{"formula": "cubic TiSnBa₂O₆", "sg": "Fm3̄m", "xc": "PBEsol", "unit cell volume [Å³]": 532.4, "number of atoms in the cell": 40, "volume per atom [Å³]": 13.31}
{"formula": "triclinic CuSc₃O₆", "sg": "P1̄", "xc": "LDA", "conventional cell volume (Z = 1) [Å³]": 104.0}
{"formula": "orthorhombic Tm₂BaSe₄", "sg": "Pnma", "xc": "r2SCAN+rVV10", "volume of the unit cell (Z = 4) [Å³]": 776.2}
{"formula": "monoclinic CeCa₂Tl₃S₆", "sg": "C2/m", "xc": "r2SCAN+rVV10", "volume of the unit cell [Å³]": 615.6, "number of formula units Z": 2}